First-principles data

Crystal  Symmetry  Theory  Result
LiO6W2  Immm  DFT (r2SCAN)  cell volume (36 atoms) 411.8 Å³
LiCd5O3F5  R3m  DFT-PBEsol  cell volume (hexagonal axes, Z = 3) 625.7 Å³
BiGe2SbTe5  Cm  DFT-PBE  cell volume (Z = 2) 591.3 Å³; volume per atom 32.85 Å³
AuIn4Ti5  P4/mmm  DFT-PBEsol  cell volume 179.7 Å³; number of atoms in the cell 10; volume per atom 17.97 Å³
Co2HfIn  Fm-3m  DFT (r2SCAN)  cell volume (16 atoms) 244.2 Å³; volume per atom 15.26 Å³
Cd4S3Te  Cm  PET-MAD-S 1.6 (machine-learned potential)  cell volume 441.3 Å³; number of formula units Z 2
BaP2Sc2  P-3m1  r2SCAN+rVV10  cell volume 128.7 Å³; number of atoms in the cell 5; volume per atom 25.74 Å³
MoIr7  P-6m2  PET-OMat-S (machine-learned potential)  cell volume 116.8 Å³; number of atoms in the cell 8
ordered InSb0.6As0.4  C2  HISS  cell volume (20 atoms) 632.6 Å³
Ga2SnTe  I-42d  hybrid DFT (HSE06)  cell volume (Z = 4) 481.0 Å³; volume per atom 30.06 Å³
purple plague (AuAl2)  Fm-3m  hybrid DFT (HSE06)  cell volume 217.8 Å³; number of atoms in the cell 12
Al3AsN2  I-4m2  PET-OMAD-S (machine-learned potential)  cell volume 164.7 Å³; number of formula units Z 2; volume per atom 13.73 Å³
RuSn3Sr  I4mm  DFT-PBEsol  cell volume 252.4 Å³; number of atoms in the cell 10
LaPRh  P-6m2  TPSS  cell volume 61.63 Å³; number of atoms in the cell 3
AsCa3Sb  Pm-3m  DFT-PBEsol  cell volume (Z = 1) 159.6 Å³
As4Cd2SbTa  Pmm2  DFT-PBEsol  cell volume 221.8 Å³; number of formula units Z 1